Calculated properties

## Li2TiF6 [P-31m]
QSGW results
calculated smallest direct gap: 10.68 eV

## Mg2TaN3 [Cmc21]
optB88-vdW results
calculated smallest direct gap: 3.186 eV

## trigonal CaMg5As4 [P-3m1]
HSE06 hybrid DFT results
calculated smallest direct gap: 1.978 eV
hole mass (harmonic mean over directions): 0.246 m_e

## MgSnSi2O6 [R3], sheet, 3 layers
HSEsol results
calculated smallest direct gap: 2.788 eV

## monoclinic W2TiS5Te [Cm], under biaxial strain of -0.5% in the (001) plane
GFN1-xTB (tight binding) results
remark: doubtful: it relaxed to a cell whose proportions differ from the given one's by over 8%
calculated smallest direct gap: 0.218 eV

## monoclinic ordered Hg0.5Zn0.5Se [Cm], at a pressure of 4 GPa
GW (G0W0 from HSE06) results
calculated smallest direct gap: 1.252 eV

## β-BaHfP2O8
DFT (PBEsol) results
calculated smallest direct gap: 4.548 eV

## monoclinic ZnPbHg6S8 [Pm]
GW (G0W0 from r2SCAN) results
calculated smallest direct gap: 1.291 eV

## monoclinic SbAlCl6 [C2/m], under biaxial strain of -1% in the (010) plane
r2SCAN50 results
calculated smallest direct gap: 7.133 eV

## monoclinic BaBiBO4 [C2/m]
HSE06 hybrid DFT results
calculated smallest direct gap: 4.713 eV

## rhombohedral KInBr3 [R3], cell parameters taken from KInCl3
GW (G0W0 from r2SCAN) results
calculated smallest direct gap: 2.915 eV

## tetragonal tungsten bronze K2LaNb5O15 [P4/mbm], under biaxial strain of -2.4% in the (001) plane
HSE06 hybrid DFT results
calculated smallest direct gap: 3.671 eV

## monoclinic Ge2BiGaTe5 [Cm]
B1WC results
calculated smallest direct gap: 1.192 eV